{"compound": "C5H9AuBr3N", "space_group": "Pnma, orthorhombic", "method": "r2SCAN+rVV10", "volume of the unit cell (76 atoms) [Å³]": 1064}
{"compound": "potassium yttrium molybdenum oxide KYMo2O6", "space_group": "P4/mmm, tetragonal", "method": "PBEsol", "volume of the unit cell (Z = 1) [Å³]": 120.2}
{"compound": "platinum zinc sulfide Pt3ZnS6", "space_group": "Cmmm, orthorhombic", "method": "PBE", "volume of the unit cell [Å³]": 374.5, "number of atoms in the cell": 20}
{"compound": "orthorhombic perovskite barium metatitanate", "method": "MACE-MPA-0 (machine-learned potential)", "volume of the unit cell [Å³]": 134.9, "number of atoms in the cell": 10, "volume per atom [Å³]": 13.49}